* ZnTlSb in Pnma: r²SCAN+rVV10 a-axis hole effective mass 0.25 m_e, mh* (∥ c) 0.29 m_e, effective mass of holes in the b direction 0.33 m_e
* BaCrF4 in C2/m: r²SCAN+U hole effective mass at 6 degrees from the crystallographic a direction 6.8 m_e, effective mass of holes in the b direction 9.3 m_e
* C20H13BrO2S in P-1: r²SCAN+rVV10 mh at 10° to [001] 2.3 m_e, hole effective mass at 8° from [110] 10 m_e, hole effective mass at 15° from [1−10] 24 m_e
* K3NpPu3S8 in R-3m: r²SCAN+rVV10 hole effective mass in the ab plane 1.6 m_e
* CrTiSbO6 in P42nm: r²SCAN+U hole effective mass in the ab plane 10 m_e, mh* (∥ c) 14 m_e
* Ba3ScU2O9 in Cm: r²SCAN+U effective mass of holes in the b direction 14 m_e
* Rb2LiGa3F12 in R-3m: DFT-r2SCAN hole effective mass in the ab plane 14 m_e, mh* (∥ c) 6.1 m_e
* TlWH2Cl8 in P-1: r²SCAN+U+rVV10 hole effective mass mh* at 6° from the (001) normal 1.9 m_e, hole effective mass at 12° from [110] 2.8 m_e, hole effective mass at 16° from [1−10] 8.1 m_e
* beta-Li3PO4: DFT-r2SCAN a-axis hole effective mass 3.6 m_e, mh* (∥ c) 5.6 m_e, effective mass of holes in the b direction 5.8 m_e
* V2O3F2 in P-1: r²SCAN+U hole effective mass at 3° from [110] 2.6 m_e, hole effective mass at 28° from [1−11] 8.4 m_e, hole effective mass at 9° from [011] 20 m_e
* Mg2MnI6 in P-31m: r²SCAN+U+rVV10 hole effective mass in the ab plane 2.6 m_e, mh* (∥ c) 2.9 m_e
* delta-Ho2Si2O7 in Pnma: DFT-r2SCAN effective mass of holes in the b direction 2.5 m_e, mh* (∥ c) 4.0 m_e
* Cs3GaS3 in C2/m: r²SCAN+rVV10 hole effective mass at 2° from [101] 5.1 m_e, hole effective mass at 8° from [10−1] 7.2 m_e, effective mass of holes in the b direction 16 m_e
* CuCl2·2H2O in Pmna: r²SCAN+rVV10 effective mass of holes in the b direction 1.9 m_e, a-axis hole effective mass 4.1 m_e, mh* (∥ c) 5.8 m_e
* CaTiO3 in P21/c: DFT-r2SCAN hole effective mass at 5° from the a* axis 3.4 m_e, effective mass of holes in the b direction 5.5 m_e, mh at 5° to [001] 7.8 m_e
* Al2GeBr8 in C2/m: r²SCAN+rVV10 hole effective mass at 12° from the a* axis 2.1 m_e, effective mass of holes in the b direction 4.9 m_e, mh at 12° to [001] 8.2 m_e
* K2MnAuBr6 in I4/m: r²SCAN+U+rVV10 hole effective mass in the ab plane 1.9 m_e, mh* (∥ c) 0.32 m_e
* Mg2InNpO6 in R3: DFT-r2SCAN hole effective mass in the ab plane 5.2 m_e, mh* (∥ c) 26 m_e
* Li3PtSc3O8 in R-3m: DFT-r2SCAN hole effective mass in the ab plane 2.6 m_e, mh* (∥ c) 12 m_e
* α-AgNpO2(SeO3): DFT-r2SCAN effective mass of holes in the b direction 24 m_e, a-axis hole effective mass 41 m_e
* C6H18Cl4MnN2 in P21/c: r²SCAN+rVV10 mh* (∥ c) 8.6 m_e, effective mass of holes in the b direction 11 m_e
* ZnCr2O7 in P21: DFT-r2SCAN hole effective mass at 5 degrees from the crystallographic a direction 2.4 m_e, hole effective mass mh* at 5° from the (001) normal 9.5 m_e, effective mass of holes in the b direction 13 m_e
* Na3GeSe3 in P21/c: r²SCAN+rVV10 hole effective mass at 15 degrees from the crystallographic a direction 0.61 m_e, effective mass of holes in the b direction 1.6 m_e, hole effective mass mh* at 15° from the (001) normal 2.5 m_e
* Zn2FeTaO6 in P21/m: r²SCAN+U effective mass of holes in the b direction 3.0 m_e, hole effective mass at 7° from the a* axis 3.7 m_e, mh at 7° to [001] 7.0 m_e